Calculated properties

Task: estimate the r²SCAN+rVV10 result for a-Se$_{0.35}$Sb$_{0.28}$Si$_{0.27}$Te$_{0.1}$ (remark: a learned potential made the glass; this method failed its lab check; its conductivities tend to be low).
Answer: Allen-Feldman thermal conductivity at 300 K 0.138 W/(m K) and thermal diffusivity at 300 K 0.112 mm²/s

Task: estimate the r²SCAN+rVV10 result for amorphous silicon calcium oxynitride (Ca/(Si+Ca) = 0.13, N/(N+O) = 0.66) (remark: a learned potential made the glass; this method failed its lab check; its conductivities tend to be low).
Answer: Allen-Feldman thermal conductivity at 300 K 1.10 W/(m K) and thermal diffusivity at 300 K 0.561 mm²/s

Q: What does r²SCAN+rVV10 give for amorphous Si77H12N11 at 2.251 g/cm³ (remark: a learned potential made the glass; this method failed its lab check; its conductivities tend to be low)?
A: The Allen-Feldman thermal conductivity at 300 K is 0.672 W/(m K) and the thermal diffusivity at 300 K is 0.389 mm²/s.

Q: What does r²SCAN+rVV10 give for amorphous La90Zr10 oxide (remark: a learned potential made the glass; this method failed its lab check; its conductivities tend to be low)?
A: The Allen-Feldman thermal conductivity at 300 K is 0.702 W/(m K) and the thermal diffusivity at 300 K is 0.339 mm²/s.

Q: What does r²SCAN+rVV10 give for a-Ti$_{0.38}$Zr$_{0.34}$Ta$_{0.28}$O$_{2.14}$ (remark: a learned potential made the glass; this method failed its lab check; its conductivities tend to be low)?
A: The Allen-Feldman thermal conductivity at 300 K is 0.893 W/(m K) and the thermal diffusivity at 300 K is 0.365 mm²/s.

Q: What does r²SCAN+rVV10 give for a-Zr$_{0.58}$La$_{0.42}$O$_{1.79}$ (remark: a learned potential made the glass; this method failed its lab check; its conductivities tend to be low)?
A: The Allen-Feldman thermal conductivity at 300 K is 0.828 W/(m K) and the thermal diffusivity at 300 K is 0.360 mm²/s.